Computed values

Calculations on RaFe<sub>2</sub>Cl<sub>8</sub> (P-1) with r2SCAN+U+rVV10 yield a T<sub>CW</sub> of -25 K. Calculations on Cu<sub>3</sub>(P<sub>2</sub>O<sub>7</sub>)<sub>2</sub> (P-1) with r2SCAN meta-GGA yield a T<sub>CW</sub> of -1.3 K. With r2SCAN+U+rVV10, we obtain for monoclinic chromium(III) chloride a T<sub>CW</sub> of 60 K. As measured, CrCl3 (phase not stated) has a Curie-Weiss temperature of 32.5 K (fit to data between 136 and 288 K, magnetic susceptibility). Calculations on CsRhTeO<sub>6</sub> (P312) with r2SCAN meta-GGA yield a T<sub>CW</sub> of -18 K. Calculations on Cs2CaVBr6 (R-3m) with r2SCAN+U+rVV10 yield a T<sub>CW</sub> of -5.0 K. Calculations on AgPd(CO3)2 (P-1) with r2SCAN meta-GGA yield a T<sub>CW</sub> of 0.36 K. With r2SCAN+rVV10, we obtain for K<sub>3</sub>CrS<sub>3</sub> (C2/m) a T<sub>CW</sub> of 234 K. Calculations on Sc<sub>5</sub>Al<sub>4</sub> (P6<sub>3</sub>/mcm) with r2SCAN meta-GGA yield a T<sub>CW</sub> of 18 K. Calculations on La2ScTiO6 (P21/c) with r2SCAN+U yield a T<sub>CW</sub> of 0.98 K. Calculations on Ni3OF5 (Pmn21) with r2SCAN+U yield a T<sub>CW</sub> of 107 K. With r2SCAN meta-GGA, we obtain for BiMnIn<sub>2</sub>S<sub>6</sub> (P-1) a T<sub>CW</sub> of -11 K.